Simulation summary

CdTe2Zn (P3m1), in the HgZnTe2 lattice by GGA-PBEsol => hole conductivity effective mass (directional harmonic mean) 0.179 mₑ
orthorhombic lanthanum dititanate (Cmc21), -1.5% (001) biaxial strain by GGA-PBE => hole conductivity effective mass (directional harmonic mean) 3.284 mₑ, E_strained − E_unstrained 3.759 meV atom⁻¹, mean in-plane stress (negative in compression) -3.027 GPa
aluminium nitride, +2% equibiaxial strain in (0001), other strain components zero by GGA-PBEsol => hole conductivity effective mass (directional harmonic mean) 0.627 mₑ, E_strained − E_unstrained 12.78 meV atom⁻¹, mean in-plane stress (negative in compression) 9.480 GPa
rock-salt strontium monosulfide (Fm-3m), +1% strain applied along the [001] axis by GGA-PBEsol => hole conductivity effective mass (directional harmonic mean) 0.504 mₑ, VRH shear modulus G 34.12 GPa, Hill-averaged Young's modulus 83.86 GPa, E_strained − E_unstrained 0.909 meV atom⁻¹, uniaxial stress σ (positive in tension) 1.110 GPa
AlGaIn3N5 (Cm) by revPBE+D3(BJ) (remark: doubtful) => hole conductivity effective mass (directional harmonic mean) 0.164 mₑ
GaAl5As6 (Pmm2) by LDA => hole conductivity effective mass (directional harmonic mean) 0.200 mₑ
Al3PSb2 (I-4m2) by revPBE+D3(BJ) => hole conductivity effective mass (directional harmonic mean) 0.217 mₑ
cubic boron monoarsenide, +2% (001) biaxial strain by GGA-PBEsol => hole conductivity effective mass (directional harmonic mean) 0.217 mₑ, VRH shear modulus G 122.0 GPa, Hill-averaged Young's modulus 275.9 GPa, E_strained − E_unstrained 10.04 meV atom⁻¹, mean in-plane stress (negative in compression) 5.780 GPa [expt.: unstrained BAs (cubic, F-43m): Young's modulus = 388 GPa (single crystal); unstrained BAs (zincblende, F-43m): shear modulus = 128 GPa (single crystal, averaged)]
W2Mo2SSe7 (Pm) by r²SCAN+D3(BJ) => hole conductivity effective mass (directional harmonic mean) 0.867 mₑ
MgO3Zn2 (I-4m2), +4.5% [001] uniaxial strain, lateral dimensions fixed by GGA-PBEsol => hole conductivity effective mass (directional harmonic mean) 0.647 mₑ, E_strained − E_unstrained 10.01 meV atom⁻¹, uniaxial stress σ (positive in tension) 6.853 GPa
AlBP2 (P3m1), +1% biaxial strain in the (11-20) plane by LDA (remark: doubtful: the gap is so narrow that the bands may be inverted) => hole conductivity effective mass (directional harmonic mean) 0.402 mₑ
GeC (R-3m), +3% uniaxial strain along [1-100], other dimensions held by GFN1-xTB (tight binding) => hole conductivity effective mass (directional harmonic mean) 0.221 mₑ, E_strained − E_unstrained 9.672 meV atom⁻¹, uniaxial stress σ (positive in tension) 7.733 GPa
HgS2Zn (P3m1) by GGA-PBE => hole conductivity effective mass (directional harmonic mean) 0.157 mₑ
CdMgS8Zn6 (P-42m) by GGA-PBE => hole conductivity effective mass (directional harmonic mean) 0.405 mₑ, VRH shear modulus G 28.23 GPa, Hill-averaged Young's modulus 74.09 GPa, C11 89.50 GPa, C12 54.15 GPa
KLaO2 (R-3m) by GGA-PBEsol (remark: doubtful) => hole conductivity effective mass (directional harmonic mean) 1.469 mₑ
HgSSe2Zn2 (I-4m2) by GGA-PBEsol => hole conductivity effective mass (directional harmonic mean) 0.118 mₑ, VRH shear modulus G 23.38 GPa, Hill-averaged Young's modulus 62.54 GPa, C11 101.7 GPa, C12 34.73 GPa
Hf4S7Se (P3m1) by r²SCAN+D3(BJ) => hole conductivity effective mass (directional harmonic mean) 0.329 mₑ
AlInP2 (P-4m2), in the GaAlP2 lattice by GGA-PBEsol => hole conductivity effective mass (directional harmonic mean) 0.282 mₑ
Mg3CdZn2O6 (P3m1) by LDA => hole conductivity effective mass (directional harmonic mean) 0.983 mₑ
Zn2STe (P3m1), at 1 GPa by GGA-PBEsol (remark: doubtful: the gap is so narrow that the bands may be inverted) => hole conductivity effective mass (directional harmonic mean) 0.226 mₑ
KLiTe (P4/nmm), at 1 GPa by rev-vdW-DF2 (remark: doubtful) => hole conductivity effective mass (directional harmonic mean) 0.612 mₑ
AlN2Y (P3m1), -1.5% (0001) biaxial strain by LDA => hole conductivity effective mass (directional harmonic mean) 1.248 mₑ, E_strained − E_unstrained 3.360 meV atom⁻¹, mean in-plane stress (negative in compression) -2.691 GPa
Ag3CuI4 (P-43m) by GFN1-xTB (tight binding) => hole conductivity effective mass (directional harmonic mean) 0.709 mₑ, VRH shear modulus G 10.81 GPa, Hill-averaged Young's modulus 30.03 GPa, highest Γ-point phonon frequency of the simulation cell 172.4 cm⁻¹, E_mix (ref. CuI and AgI, both F-43m) -8.190 meV atom⁻¹, ν_VRH 0.389
c-boron nitride by r²SCAN => hole conductivity effective mass (directional harmonic mean) 0.502 mₑ